Computed values

Crystal	Symmetry	Case	Functional	Remark	Result
PbSnSSe	R3m, no. 160	-	r²SCAN	-	lowest optical phonon at the zone centre (negative if imaginary) -42.94 cm⁻¹
LiAgVF6 (lithium silver vanadium fluoride)	P312, no. 149	-	r²SCAN	-	net moment 0.11 μB per atom
NdGa3(BO3)4	R32	Nd vacancy	r2SCAN with HSE06 band edges	further charges may be stable	unpaired electrons outside 4f shells (charge +1) 2; unpaired electrons outside 4f shells (charge -2) 1; unpaired electrons outside 4f shells (charge -3) 0.00
intermetallic Ta2NiAl	P4mm, no. 99	-	r²SCAN	-	colour CIELAB (L*) 78; colour CIELAB (a*) -1; colour CIELAB (b*) 5; colour CIELAB (C*) 5
C4Cl3CoO4Si	R3	-1.5% uniaxial strain along [11-20]	rVV10	-	volume 18.7 Å³ per atom
AlTi2O5 (aluminum titanium oxide)	Cmcm, no. 63	-	HSE06	-	calculated band gap 0.53 eV
KAlP4O12	C2/m, no. 12	evaluated at temperature T = 300 K	r²SCAN	-	frequency below which heat is carried in 100 nm grains (90%) 457 cm-1
PbAu2F8 (lead gold fluoride)	I422, no. 97	-	r²SCAN	-	energy above hull 0.0 meV/atom; cohesive energy 3.14 eV/atom; density 6.76 g/cm³; formation energy with spin-orbit coupling -1.605 eV/atom
FrGeF5	Imma, no. 74	-	r²SCAN	-	volume 19.1 Å³ per atom
Sc2ZrP2 (scandium zirconium phosphide)	P4/mbm, no. 127	-	r²SCAN	-	field gradient Vzz (Sc) 0.73 ×10²¹ V/m²; field gradient's asymmetry (Sc) 0.85; quadrupole coupling size (Sc) 3.88 MHz; highest NQR line (Sc) 0.766 MHz; field gradient Vzz (Zr) -2.64 ×10²¹ V/m²; field gradient's asymmetry (Zr) 0.00
K2Y2PaSe6 (potassium yttrium protactinium selenide)	C2/m, no. 12	-	r2SCAN+rVV10 shifted to the HSE06 gap	-	refractive index at long wavelengths 2.18; electronic permittivity 4.77; refractive index at 589 nm 2.39; birefringence at long wavelengths 0.172; birefringence at 589 nm 0.343; onset of direct absorption at 1 per μm 2.14 eV
La2NiRhSn4	Amm2	-	r²SCAN	-	bulk modulus 85 GPa
RuSn2	P4/mmm	-	HSE06	-	density of states within about 0.2 eV of the Fermi level 0.228 states/eV per atom; mean Fermi velocity 4.451 10⁵ m/s
Bi2CuScSe5 (bismuth copper scandium selenide)	Cmc21, no. 36	-	r2SCAN+rVV10 shifted to the HSE06 gap	-	calculated onset above band gap 0.37 eV; onset of direct absorption at 10 per μm 2.16 eV; direct absorption at 589 nm 9.2 per μm; efficiency of an ideal solar cell 0.5 μm thick by direct absorption 21.9 %
tellurium(IV) oxide	Ima2, no. 46	-	rev-vdW-DF2	-	mean electron mass 0.45 electron masses
tritin tetraoxide	P42/mbc, no. 135	p-type carriers	r2SCAN with spin–orbit coupling	-	highest power factor over relaxation time (300 K) 14 ×10¹⁰ W/(m K² s); highest power factor over relaxation time (600 K) 29 ×10¹⁰ W/(m K² s); highest power factor over relaxation time (900 K) 37 ×10¹⁰ W/(m K² s)